First-principles data

DyCuSb2 (P4/nmm) | MS-B86bl (remark: other calculations of this phase find no net moment) | total spin moment 4.67 μB/formula unit
Ce2O3 (P-3m1) | RPBE | total spin moment 2.0 μB/formula unit
copper gallium sulfide (Cu2GaS3) (Fdd2) | r2SCAN | total spin moment 0.00 μB/formula unit
tungsten manganese boride (WMnB) (Pnma) | r2SCAN | total spin moment 1.91 μB/formula unit